DFT results

r2SCAN+rVV10 predicts that a (02-21) slab of Zr3W3Sb4Te10 (R3m) (remark: may be polar) has a surface energy of 0.90 J/m².
DFT (r2SCAN) predicts that TiCoSi (P-62m) has a mean Bader charge (Ti) of 1.42 e, a mean Bader charge (Co) of -1.09 e and a mean Bader charge (Si) of -0.32 e.
DFT (r2SCAN) gives a (001) slab of SrNi2Si (Pmmn) (Sr termination above Ni2Si) a work function of 2.05 eV.
hybrid DFT (HSE06) gives ZnBeO2 (Pna21) a calculated least direct gap of 4.78 eV, a density of 4.90 g/cm³ and an energy above competing phases of 35 meV/atom.
DFT (r2SCAN) predicts that CaP7 (P2_1/c) has a volume of 20.6 Å³ per atom.
r2SCAN+rVV10 predicts that C10H12CoNO7P (P-1) has a distance to the next valence band of its spin of 0.04 eV.
r2SCAN's bands fitted to HSE06's (with spin-orbit coupling) predicts that BiAsTe3 (R3m) (temperature: 600, bands: hse06, carriers: holes, doping: 19) has a band gap of the bands used, in HSE06 with spin-orbit coupling of 0.09 eV.
DFT (r2SCAN) predicts that copper sulfate (C2/c) (at a temperature of 300 K) has a frequency below which heat is carried in 100 nm grains (50%) of 63 cm-1 and a frequency below which heat is carried in 100 nm grains (90%) of 231 cm-1.
DFT (r2SCAN) predicts that AgVS2 (C2/m) has an electron mass (along a) of 2.6 m_e, an electron mass (along b) of 3.8 m_e and an electron mass (normal to the ab plane) of 36 m_e.
r2SCAN+U gives CsCr(CO3)2 (R-3) (at 300 K) a lattice thermal conductivity of 3.3 W/(m K), an isotopically pure lattice thermal conductivity of 3.3 W/(m K), a lattice thermal conductivity in 100 nm grains of 2.7 W/(m K), a lattice thermal diffusivity of 1.8 mm²/s, an isochoric heat capacity of 1.87 MJ/(m³ K) and a heat capacity weighted anharmonic linewidth percent of frequency of 2.1.
DFT (r2SCAN) predicts that a (10-11) slab of MnFe6Co (R-3m) has a work function of 3.94 eV.
r2SCAN+rVV10 gives RbNaMgBr4 (P2_1/m) a field gradient Vzz (Rb) of -2.64 ×10²¹ V/m², a field gradient's asymmetry (Rb) of 0.07, a quadrupole coupling size (Rb) of 8.52 MHz, a highest NQR line (Rb) of 4.26 MHz, a field gradient Vzz (Na) of -0.55 ×10²¹ V/m² and a field gradient's asymmetry (Na) of 0.22.
HSE06+D3 predicts that W3SeS5 (C2/m) has an energy of formation of -0.86 eV per atom.
r2SCAN+rVV10 predicts that monolayer GeS on ZrTe2 has a unrelaxed work of separation of 0.285 J/m², a spacing of 3.36 Å, a work function of the contact of 5.01 eV and a change of vacuum level on adding the sheet of -0.0379 eV.
DFT (r2SCAN) gives LaRu2Ge2 (I4/mmm) a mean on site force constant (La) of 78 N/m, a mean on site force constant (Ru) of 217 N/m and a mean on site force constant (Ge) of 192 N/m.
r2SCAN with HSE06 band edges gives a missing oxygen atom (VO) in lanthanum borogermanate (P3_1) (3a (0.01, 0.06, 0.11)) (remark: further charges may be stable) a transition level above valence band (+2/0) of 4.12 eV and a transition level below conduction band (+2/0) of 1.97 eV.
DFT (r2SCAN) gives UPtIn (P-62m) a states at the Fermi level per eV per atom of its element (U 6d) of 0.38, a states at the Fermi level per eV per atom of its element (U 5f) of 1.21, a states at the Fermi level per eV per atom of its element (Pt 5d) of 0.12, a states at the Fermi level per eV per atom of its element (In 5s) of 0.020 and a states at the Fermi level per eV per atom of its element (In 5p) of 0.30.
r2SCAN + SOC predicts that p-type carriers in NiGeS3 (C2/m) (remark: The undoped crystal's own electrons and holes change the coefficient by 10 μV/K or more up to 10¹⁹ per cm³ at 900 K, and the second set's often at heavier doping and lower temperature too. Those values, of which some even have their sign reversed, hang on the gap, and on giving electrons and holes the same relaxation time. r2SCAN usually makes a gap too narrow) has a highest power factor over relaxation time (300 K) of 12 ×10¹⁰ W/(m K² s), a highest power factor over relaxation time (600 K) of 18 ×10¹⁰ W/(m K² s) and a highest power factor over relaxation time (900 K) of 19 ×10¹⁰ W/(m K² s).
DFT (r2SCAN) predicts that ScHfRhPd (F-43m) has an interband ε2 (3 eV) of 6.9 and an interband ε2 (5 eV) of 15.
r2SCAN+U predicts that Mn(SO4)Cl (C2/c) has a volume of 14.2 Å³ per atom.
r2SCAN+rVV10 gives K4Y3USe8 (R-3m) an electron density of states mass of 0.75 m_e, an effective density of conduction states at 300 K of 1.6e+19 per cm³, a distance to the next conduction band of its spin of 0.00 eV, a distance to the conduction bottom of the other spin of 0.13 eV, a hole mass of 1.7 m_e and a hole density of states mass of 2.3 m_e.
r2SCAN+rVV10 predicts that a (11-1) slab of Mg2Cd2Te3Se (C2) (MgCdTeSe termination above Mg and, on the other side, CdTe termination above Te) has a mean surface energy of 0.44 J/m² and a mean tensile surface stress averaged over directions of 0.2 N/m.
r2SCAN+rVV10 predicts that MgIrBr6 (C2/m) has a net moment of 0.00 μB per atom.
DFT (r2SCAN) predicts that Sr4Hf3SnO12 (P-1) has an electrons per atom (filled shells, Hf 5d) of 1.8, a band centre from the valence band top (filled shells, Hf 5d) of -2.64 eV, an electrons per atom (filled shells, Sn 5s) of 0.6, a band centre from the valence band top (filled shells, Sn 5s) of -6.06 eV, an electrons per atom (filled shells, Sn 5p) of 0.9 and a band centre from the valence band top (filled shells, Sn 5p) of -3.55 eV.
r2SCAN+rVV10 predicts that a (100) slab of AgGaSi2P4 (Pc) (remark: may be polar) has a surface energy of 0.98 J/m².
DFT (r2SCAN) predicts that CoPdSb4 (P2/m) has a states at the Fermi level per eV per atom of its element (Co 3d) of 0.25, a states at the Fermi level per eV per atom of its element (Pd 4d) of 0.077, a states at the Fermi level per eV per atom of its element (Sb 5s) of 0.021 and a states at the Fermi level per eV per atom of its element (Sb 5p) of 0.26.
B1WC gives Ca3PI3 (Pmm2) a calculated smallest direct gap of 3.084 eV.
r2SCAN+rVV10 predicts that C12H25NO5 (P1) has a field gradient Vzz (N) of 1.79 ×10²¹ V/m², a field gradient's asymmetry (N) of 0.21, a quadrupole coupling size (N) of 0.883 MHz and a highest NQR line (N) of 0.709 MHz.
DFT (r2SCAN) predicts that Co15Ni2Pb (P4/nmm) has a net moment of 1.59 μB per atom.
r2SCAN+rVV10 predicts that Sn3Sb2As (I4/mmm) has a states at the Fermi level per eV per atom of its element (Sn 5s) of 0.11, a states at the Fermi level per eV per atom of its element (Sn 5p) of 0.22, a states at the Fermi level per eV per atom of its element (Sb 5s) of 0.030, a states at the Fermi level per eV per atom of its element (Sb 5p) of 0.35, a states at the Fermi level per eV per atom of its element (As 4s) of 0.030 and a states at the Fermi level per eV per atom of its element (As 4p) of 0.28.
r2SCAN+rVV10 predicts that Sr2CaS3 (P-3m1) (at a temperature of 600 K) has a cubic forces at classical thermal displacements percent of harmonic of 24, a four phonon percent of heat carrying phonons scattering of 13 and a tunnelling percent of conductivity of 4.
DFT-PBEsol predicts that Mo2Ag2Cu (I4mm) (remark: without LO-TO splitting) has a top optical phonon of 228 cm⁻¹.